At the r²SCAN+rVV10 level, Cu2MnSiS3Te (Cm) (remark: not the ground state) shows a unit cell volume (Z = 2) of 320.2 Å³.
At the r2SCAN meta-GGA level, AgAl7 (Cmmm) shows a unit cell volume of 258.1 Å³ and a number of formula units Z of 2.
According to r2SCAN meta-GGA, VBe2C2 (P-3m1) has a unit-cell volume of 38.20 Å³ and a number of atoms in the cell of 5.
At the BLYP level, Sr3Al2SnGe (Imm2) shows a cell volume (Z = 2) of 446.0 Å³.
According to PBE+D4, cadmium sulphide (CdS) (P-6m2) has a cell volume V (2 atoms) of 41.31 Å³ and a volume per atom of 20.65 Å³.
According to r2SCAN meta-GGA, SrPdAuSn2 (P4/nmm) has a volume of the conventional unit cell (Z = 2) of 241.0 Å³ and a volume per atom of 24.10 Å³.
According to r2SCAN meta-GGA, diaspore (AlO(OH)) (Pnma) has a cell volume (Z = 4) of 117.3 Å³.
At the DFT (PBEsol) level, InGa2As3 (Cmc2_1) shows a unit cell volume (24 atoms) of 586.6 Å³.
At the r2SCAN meta-GGA level, CaSbTe (P4/nmm) shows a cell volume V (6 atoms) of 211.0 Å³.
According to DFT (PBEsol), BaPbCdO2Br2 (Cm) has a volume of the conventional unit cell (Z = 2) of 334.6 Å³.
According to PET-OMat-S (machine-learned potential), titania (TiO2) (P6_222) has a conventional cell volume of 182.2 Å³, a number of formula units Z of 3 and a volume per atom of 20.24 Å³.
According to r²SCAN+rVV10, CsScI3 (P6_3/mmc) has a volume of the unit cell of 395.3 Å³ and a number of formula units Z of 2.
At the DFT (PBEsol) level, HfAgCu4 (F-43m) shows a cell volume V (Z = 4) of 323.4 Å³.
At the PET-OMat-S (machine-learned potential) level, Mn13Co2 (C2/m) shows a volume of the conventional unit cell (30 atoms) of 333.8 Å³.
At the DFT (PBEsol) level, KYCoCl6 (P312) shows a volume of the unit cell of 252.2 Å³, a number of formula units Z of 1 and a volume per atom of 28.03 Å³.
According to DFT (PBEsol), CdZn3Se4 (Cm) has a unit cell volume (16 atoms) of 381.5 Å³.